1. orthorhombic LaPt4Ga [Cmmm]: DFT (r2SCAN) imaginary part of the interband dielectric function at 3 eV 11, imaginary part of the interband dielectric function at 5 eV 7.3
2. tetragonal TbNi2B2C [I4/mmm]: DFT (r2SCAN) imaginary part of the interband dielectric function at 0.5 eV 24, imaginary part of the interband dielectric function at 0.75 eV 24, imaginary part of the interband dielectric function at 1 eV 18, imaginary part of the interband dielectric function at 1.25 eV 15, imaginary part of the interband dielectric function at 1.5 eV 17, imaginary part of the interband dielectric function at 2 eV 18
3. orthorhombic Y6Ag5 [Immm]: DFT (r2SCAN) imaginary part of the interband dielectric function at 3 eV 5.8, imaginary part of the interband dielectric function at 5 eV 4.9
4. orthorhombic Bi [Cmcm]: r2SCAN+rVV10 imaginary part of the interband dielectric function at 3 eV 9.8, imaginary part of the interband dielectric function at 5 eV 2.5
5. LaScNi4Ga2 [P-6m2]: DFT (r2SCAN) imaginary part of the interband dielectric function at 3 eV 11, imaginary part of the interband dielectric function at 5 eV 7.1
6. orthorhombic Sc3Hf2Zr3 [Immm]: DFT (r2SCAN) imaginary part of the interband dielectric function at 0.5 eV 79, imaginary part of the interband dielectric function at 0.75 eV 54, imaginary part of the interband dielectric function at 1 eV 43, imaginary part of the interband dielectric function at 1.25 eV 34, imaginary part of the interband dielectric function at 1.5 eV 26, imaginary part of the interband dielectric function at 2 eV 14
7. Ca2Ni3Si2 [Pmma]: DFT (r2SCAN) imaginary part of the interband dielectric function at 3 eV 7.7, imaginary part of the interband dielectric function at 5 eV 5.6
8. rhombohedral Pt2Te3 [R-3m]: r2SCAN+rVV10 imaginary part of the interband dielectric function at 0.5 eV 67, imaginary part of the interband dielectric function at 0.75 eV 59, imaginary part of the interband dielectric function at 1 eV 59, imaginary part of the interband dielectric function at 1.25 eV 44, imaginary part of the interband dielectric function at 1.5 eV 34, imaginary part of the interband dielectric function at 2 eV 28